| Compound | Space group | Theory | Result |
|---|---|---|---|
| F4 Mn1 Tl1 | C2/c | r²SCAN | volume of the unit cell 364.6 Å³; number of formula units Z 4 |
| CuGeP2 | Cm | GGA-PBEsol | cell volume V (Z = 2) 148.1 Å³; volume per atom 18.51 Å³ |
| Ba2 O2 Te1 | C2/m | MACE-MPA-0 (machine-learned potential) | unit cell volume 264.8 Å³; number of atoms in the cell 10 |
| Au8 Cu3 Mn1 | C2/m | r²SCAN | unit cell volume (Z = 2) 381.4 Å³; volume per atom 15.89 Å³ |
| Ge2 Ru1 V5 | P-4m2 | GGA-PBEsol | unit-cell volume (8 atoms) 103.6 Å³ |
| La2AsBr2 | P-3m1 | r2SCAN+rVV10 | unit cell volume 161.8 Å³; number of formula units Z 1 |
| Nb2 O8 Ti1 Zr1 | Pmm2 | PET-OMat-S (machine-learned potential) | conventional cell volume 131.1 Å³; number of formula units Z 1 |
| Br1 Cl1 Sb2 Se2 | Pm | rVV10 | unit-cell volume 177.9 Å³; number of formula units Z 1 |